| crystal | space group | method | result |
|---|---|---|---|
| tetragonal RuCuAl | I4mm | PET-OMAD-S (machine-learned potential) | volume of the unit cell 76.59 Å³; number of atoms in the cell 6 |
| orthorhombic BaSrTi2O6 | Amm2 | MACE-MPA-0 (machine-learned potential) | volume of the unit cell (20 atoms) 257.6 Å³; volume per atom 12.88 Å³ |